AgSbOS (#4)
functional: r²SCAN
density of states effective mass for electrons: 0.51 mₑ
conduction-band effective DOS at room temperature: 9.2e+18 per cm³
energy difference between the first and second conduction bands: 0.37 eV
m_h*: 0.64 mₑ
m_dh*: 2.1 mₑ
valence-band effective DOS at room temperature: 7.4e+19 per cm³

orthorhombic WO2
functional: r²SCAN+U
density of states effective mass for electrons: 4.1 mₑ
conduction-band effective DOS at room temperature: 2.1e+20 per cm³
energy difference between the first and second conduction bands: 0.05 eV
m_h*: 1.5 mₑ
m_dh*: 4.5 mₑ
valence-band effective DOS at room temperature: 2.4e+20 per cm³

CaBe2N2 (I4/mcm)
functional: r²SCAN
density of states effective mass for electrons: 0.91 mₑ
conduction-band effective DOS at room temperature: 2.2e+19 per cm³
energy difference between the first and second conduction bands: 1.91 eV
m_h*: 2.5 mₑ
m_dh*: 4.7 mₑ
valence-band effective DOS at room temperature: 2.6e+20 per cm³

MgAl2S4 (#166)
functional: r²SCAN+rVV10
density of states effective mass for electrons: 1.5 mₑ
conduction-band effective DOS at room temperature: 4.6e+19 per cm³
energy difference between the first and second conduction bands: 0.02 eV
m_h*: 2.4 mₑ
m_dh*: 5.3 mₑ
valence-band effective DOS at room temperature: 3.1e+20 per cm³

Ag4Mn3O8 (#155)
functional: r²SCAN+U
density of states effective mass for electrons: 0.89 mₑ
conduction-band effective DOS at room temperature: 2.1e+19 per cm³
ΔE to next CB (same spin): 0.00 eV
energy distance to the bottom of the conduction band of opposite spin: 0.79 eV
m_h*: 3.8 mₑ
m_dh*: 2.6 mₑ

Ba3SrSn2 (Ibam)
functional: r²SCAN
density of states effective mass for electrons: 0.22 mₑ
conduction-band effective DOS at room temperature: 2.7e+18 per cm³
energy difference between the first and second conduction bands: 0.15 eV
m_h*: 0.40 mₑ
m_dh*: 0.59 mₑ
valence-band effective DOS at room temperature: 1.1e+19 per cm³

AgAsOSe (P21)
functional: r²SCAN
density of states effective mass for electrons: 0.73 mₑ
conduction-band effective DOS at room temperature: 1.6e+19 per cm³
energy difference between the first and second conduction bands: 0.05 eV
m_h*: 1.4 mₑ
m_dh*: 2.0 mₑ
valence-band effective DOS at room temperature: 7.3e+19 per cm³

AgFeF5 (#15)
functional: r²SCAN+U
density of states effective mass for electrons: 12 mₑ
conduction-band effective DOS at room temperature: 1e+21 per cm³
ΔE to next CB (same spin): 1.71 eV
m_h*: 2.2 mₑ
m_dh*: 2.6 mₑ
valence-band effective DOS at room temperature: 1.1e+20 per cm³

K2NaCuF6 elpasolite
functional: r²SCAN
density of states effective mass for electrons: 5.5 mₑ
conduction-band effective DOS at room temperature: 3.3e+20 per cm³
ΔE to next CB (same spin): 0.07 eV
m_h*: 13 mₑ
m_dh*: 14 mₑ
valence-band effective DOS at room temperature: 1.3e+21 per cm³

La3MnAlSe7 (#173)
functional: r²SCAN+rVV10
density of states effective mass for electrons: 7.3 mₑ
conduction-band effective DOS at room temperature: 4.9e+20 per cm³
ΔE to next CB (same spin): 0.00 eV
m_h*: 2.3 mₑ
m_dh*: 4.4 mₑ
valence-band effective DOS at room temperature: 2.3e+20 per cm³

Tl3I2Br (#71)
functional: r²SCAN+rVV10
density of states effective mass for electrons: 0.78 mₑ
conduction-band effective DOS at room temperature: 1.7e+19 per cm³
energy difference between the first and second conduction bands: 0.91 eV
m_h*: 0.41 mₑ
m_dh*: 0.82 mₑ
valence-band effective DOS at room temperature: 1.9e+19 per cm³

Sr5Zr3F22 (#18)
functional: r²SCAN
density of states effective mass for electrons: 21 mₑ
conduction-band effective DOS at room temperature: 2.4e+21 per cm³
energy difference between the first and second conduction bands: 0.00 eV
m_h*: 24 mₑ
m_dh*: 15 mₑ
valence-band effective DOS at room temperature: 1.4e+21 per cm³

Na4SnSi2Se6 (#5)
functional: r²SCAN
density of states effective mass for electrons: 1.3 mₑ
conduction-band effective DOS at room temperature: 3.5e+19 per cm³
energy difference between the first and second conduction bands: 0.49 eV
m_h*: 1.2 mₑ
m_dh*: 3.0 mₑ
valence-band effective DOS at room temperature: 1.3e+20 per cm³

Sr2H3B5O11 (C2)
functional: r²SCAN
density of states effective mass for electrons: 0.57 mₑ
conduction-band effective DOS at room temperature: 1.1e+19 per cm³
energy difference between the first and second conduction bands: 1.42 eV
m_h*: 6.7 mₑ
m_dh*: 8.7 mₑ
valence-band effective DOS at room temperature: 6.4e+20 per cm³

Gd2MgO2Se2 (#137)
functional: r²SCAN
density of states effective mass for electrons: 2.2 mₑ
conduction-band effective DOS at room temperature: 8.4e+19 per cm³
ΔE to next CB (same spin): 0.00 eV
m_h*: 0.95 mₑ
m_dh*: 5.0 mₑ
valence-band effective DOS at room temperature: 2.8e+20 per cm³

Mg4VN4 (#2)
functional: r²SCAN
density of states effective mass for electrons: 7.1 mₑ
conduction-band effective DOS at room temperature: 4.7e+20 per cm³
ΔE to next CB (same spin): 0.01 eV
m_h*: 3.5 mₑ
m_dh*: 6.6 mₑ
valence-band effective DOS at room temperature: 4.2e+20 per cm³

MgFeSn2O6 (P1)
functional: r²SCAN+U
density of states effective mass for electrons: 0.30 mₑ
conduction-band effective DOS at room temperature: 4.2e+18 per cm³
ΔE to next CB (same spin): 1.81 eV
m_dh*: 29 mₑ
valence-band effective DOS at room temperature: 4e+21 per cm³
spacing between the uppermost valence band and the next one of like spin: 1.22 eV

ZnCoCm2O6 (#148)
functional: r²SCAN+U
density of states effective mass for electrons: 4.0 mₑ
conduction-band effective DOS at room temperature: 2e+20 per cm³
ΔE to next CB (same spin): 0.20 eV
m_h*: 8.3 mₑ
m_dh*: 19 mₑ
valence-band effective DOS at room temperature: 2.1e+21 per cm³

RbCmTe4 (#125)
functional: r²SCAN+rVV10
density of states effective mass for electrons: 1.6 mₑ
conduction-band effective DOS at room temperature: 5.2e+19 per cm³
ΔE to next CB (same spin): 0.00 eV
m_h*: 0.55 mₑ
m_dh*: 1.2 mₑ
valence-band effective DOS at room temperature: 3.3e+19 per cm³

FePO4 (#2)
functional: r²SCAN+U
density of states effective mass for electrons: 18 mₑ
conduction-band effective DOS at room temperature: 1.9e+21 per cm³
ΔE to next CB (same spin): 0.00 eV
m_h*: 6.0 mₑ
m_dh*: 9.3 mₑ
valence-band effective DOS at room temperature: 7.1e+20 per cm³

Rb2Tl2Se2S (#12)
functional: r²SCAN+rVV10
density of states effective mass for electrons: 0.63 mₑ
conduction-band effective DOS at room temperature: 1.3e+19 per cm³
energy difference between the first and second conduction bands: 1.72 eV
m_h*: 0.66 mₑ
m_dh*: 2.3 mₑ
valence-band effective DOS at room temperature: 8.7e+19 per cm³

Sr(NH2)2 (#14)
functional: r²SCAN
density of states effective mass for electrons: 0.47 mₑ
conduction-band effective DOS at room temperature: 8e+18 per cm³
energy difference between the first and second conduction bands: 2.28 eV
m_h*: 1.5 mₑ
m_dh*: 5.2 mₑ
valence-band effective DOS at room temperature: 3e+20 per cm³

Tl3TmBi2Te6 (#12)
functional: r²SCAN+rVV10
density of states effective mass for electrons: 0.42 mₑ
conduction-band effective DOS at room temperature: 6.8e+18 per cm³
energy difference between the first and second conduction bands: 0.20 eV
m_h*: 0.60 mₑ
m_dh*: 1.0 mₑ
valence-band effective DOS at room temperature: 2.5e+19 per cm³

Zn2(TeO3)F2 (Pnma)
functional: r²SCAN
density of states effective mass for electrons: 5.2 mₑ
conduction-band effective DOS at room temperature: 3e+20 per cm³
energy difference between the first and second conduction bands: 0.00 eV
m_h*: 4.2 mₑ
m_dh*: 12 mₑ
valence-band effective DOS at room temperature: 1e+21 per cm³